DFT results

Mn2GaO4 (P4122) / r2SCAN+U / unit cell volume (28 atoms) 308.3 Å³
tetragonal NaMgAs (P4/nmm) / PBEsol / conventional cell volume (Z = 2) 136.5 Å³
NaLiTl2Cl4 (Imma) / r2SCAN+rVV10 / volume of the conventional unit cell 810.9 Å³ / number of formula units Z 4
O1-nickel dioxide (P-3m1) / LDA / unit-cell volume 26.94 Å³ / number of formula units Z 1
SrPtSb2 (Cmmm) / r2SCAN / unit cell volume (Z = 2) 219.3 Å³
rhombohedral SrCd2TeO6 (R-3) / r2SCAN / cell volume V (hexagonal axes) 417.8 Å³ / number of atoms in the cell 30
orthorhombic ZrTi3Si4 (Pmmm) / LDA / cell volume 117.2 Å³ / number of formula units Z 1 / volume per atom 14.65 Å³
tetragonal Lu2TaO4(AsO4) (I-4) / r2SCAN / unit cell volume 279.6 Å³ / number of formula units Z 2
RbKNp2Cl8 (P-1) / r2SCAN+U / volume of the conventional unit cell 423.8 Å³ / number of atoms in the cell 12
monoclinic AgMg3GaTe5 (P2_1) / r2SCAN+rVV10 / unit-cell volume (Z = 4) 1286 Å³
tetragonal Ni9ZnBi2 (P4/mmm) / PBEsol / unit cell volume (12 atoms) 150.6 Å³
GaBiTa2O8 (Cm) / r2SCAN / unit cell volume 303.0 Å³ / number of atoms in the cell 24
trigonal Ti5W4 (P-3m1) / HSE06 / cell volume V 146.0 Å³ / number of formula units Z 1
ScCN (C2/m) / PBEsol / cell volume V 136.0 Å³ / number of formula units Z 4
trigonal In2AlNAs2 (P3m1) / rev-vdW-DF2 / cell volume V (Z = 1) 133.3 Å³
orthorhombic RbW2OF5 (F222) / r2SCAN+rVV10 / unit cell volume 1038 Å³ / number of atoms in the cell 72
Cd5ZnO6 (P-3m1) / SevenNet-0 (machine-learned potential) / unit cell volume (Z = 1) 156.8 Å³ / volume per atom 13.06 Å³
trigonal Ta4NbCN4 (P3m1) / r2SCAN / unit-cell volume 109.1 Å³ / number of atoms in the cell 10
orthorhombic VTiAs2 (Pmc2_1) / HSE06 / volume of the conventional unit cell (Z = 2) 126.7 Å³
sigma-nickel(II) pyrophosphate / r2SCAN+U / unit cell volume 228.8 Å³ / number of formula units Z 2
trigonal silicon diselenide (SiSe2) (P-3m1) / PBEsol+D3 / unit cell volume (Z = 1) 61.83 Å³ / volume per atom 20.61 Å³
trigonal ScInAlN3 (P3m1) / r2SCAN / unit cell volume (Z = 1) 64.83 Å³
monoclinic Ba4Y2ScInSe10 (Cm) / PBEsol / unit-cell volume 1025 Å³ / number of atoms in the cell 36
BeB2O4 (P-1) / r2SCAN / volume of the unit cell 198.8 Å³ / number of formula units Z 4